Q: What does r²SCAN give for the Ga2Si2O7 (100) surface in C2/c, no. 15?
A: The surface ionization potential is 8.61 eV.

Q: What does r²SCAN+rVV10 give for a neutral Al-site vacancy (12-fold site) in CoAl3 in Cmcm, no. 63 (24-atom cell)?
A: The spin polarization near the Fermi level is -7.44 %, the total spin moment ms of the cell is 2.167 μ_B and the largest single-site spin moment (m_max) is 0.500 μ_B.

Q: What does r²SCAN+rVV10 give for the TiOBr homobilayer?
A: The reversible work of separation per unit interface area is 0.238 J m-2, the interlayer shear force constant per unit area is 16.6 GPa/nm and the vertical distance between the layers' facing surface atoms is 2.900 Å.

Q: What does r²SCAN give for ordered SrMg0.5Zn2.5 in Cmcm, no. 63?
A: The σ_abs/V for a small spherical nanoparticle in water at λ = 400–700 nm is 26 μm²/μm³ and the σ_abs/V for a small spherical nanoparticle in water at λ = 700–1350 nm is 3.8 μm²/μm³.

Task: estimate the r²SCAN+rVV10 result for Ba3In2As4 in Pnnm, no. 58.
Answer: C44 40.6 GPa, C55 28.0 GPa and C66 20.3 GPa

Q: What does r²SCAN+U give for PbMn3(PO4)3 in Imma?
A: The VB1–VB2 splitting in the spin channel of the VBM is 0.00 eV.

Task: estimate the r²SCAN result for HfTaCu2Si4 in P4mm, no. 99.
Answer: Vzz(Hf) 2.31 ×10²¹ V/m², asymmetry parameter of the electric field gradient at Hf 0.00, Hf quadrupolar coupling constant CQ (absolute value) 189 MHz, highest-frequency Hf NQR line 40.4 MHz, Vzz(Ta) -8.66 ×10²¹ V/m² and asymmetry parameter of the electric field gradient at Ta 0.00

Task: estimate the rVV10 result for AuPS2 in Cm (+2.4% uniaxial strain along [001]).
Answer: V/N 22.8 Å^3/atom

Task: estimate the PET-OMat-S (machine-learned potential) result for TiPt2O6 in P-31m, no. 162.
Answer: lowest q = 0 optical phonon frequency ν_opt (minus sign if imaginary) 145.7 cm⁻¹, mean phonon thermal conductivity κph at a temperature of 300 K 22.38 W/mK, phonon thermal conductivity perpendicular to the c-axis at 300 K 25.92 W/mK, κL,c(300 K) 15.30 W/mK and κl,avg (300 K, no isotope scattering) 22.63 W/mK

Task: estimate the r²SCAN+SOC result for electron transport in Mg3WN4 in Pmn21, no. 31.
Answer: peak τ-scaled power factor σS²/τ at 300 K 16 ×10¹⁰ W/(m K² s), peak τ-scaled power factor σS²/τ at 600 K 20 ×10¹⁰ W/(m K² s) and peak τ-scaled power factor σS²/τ at 900 K 19 ×10¹⁰ W/(m K² s)

Task: estimate the r²SCAN+rVV10 shifted to the HSE06 gap result for Cs2SnAsH in P21/m, no. 11.
Answer: calculated E_onset − Eg 0.37 eV, photon energy hν at the 10 per micron onset of direct absorption 2.39 eV, α_direct at λ = 589 nm 2.5 per μm and ideal solar cell efficiency for a 0.5 μm thick absorber with direct absorption only 25.2 %

Task: estimate the r²SCAN result for Sr2Ru2Si2C in C2/m, no. 12.
Answer: σ_abs/V for a small spherical nanoparticle in water at λ = 400–700 nm 16 μm²/μm³ and σ_abs/V for a small spherical nanoparticle in water at λ = 700–1350 nm 8.0 μm²/μm³